Calculated properties

When CuGaGeS₄ in I-4 is calculated with r²SCAN shifted to the HSE06 gap, the static index of refraction (electronic only) is 2.56, the electronic contribution to the dielectric constant is 6.55, the refractive index n (λ = 589 nm) is 2.76, the double refraction at long wavelengths is 0.053, the birefringence at 589 nm is 0.083 and the constringence is 8.3.
We ran r²SCAN+rVV10 shifted to the HSE06 gap on C14H14Cl2N2O4Zn in C2/c and found that its static index of refraction (electronic only) is 1.74, its electronic contribution to the dielectric constant is 3.04, its refractive index n (λ = 589 nm) is 1.79, its double refraction at long wavelengths is 0.133, its birefringence at 589 nm is 0.150 and its constringence is 22.
We ran r²SCAN shifted to the HSE06 gap on Na2CaUS4 in I-4m2 and found that its static index of refraction (electronic only) is 2.15, its electronic contribution to the dielectric constant is 4.63, its refractive index n (λ = 589 nm) is 2.25, its double refraction at long wavelengths is 0.026, its birefringence at 589 nm is 0.029 and its direct absorption edge (α = 1 μm⁻¹) is 2.72 eV.
We ran r²SCAN+rVV10 shifted to the HSE06 gap on Rb2Hg2SnTe4 in C2/m and found that its static index of refraction (electronic only) is 3.08, its electronic contribution to the dielectric constant is 9.50, its refractive index n (λ = 589 nm) is 3.57, its double refraction at long wavelengths is 0.384, its birefringence at 589 nm is 0.490 and its direct absorption edge (α = 1 μm⁻¹) is 1.23 eV.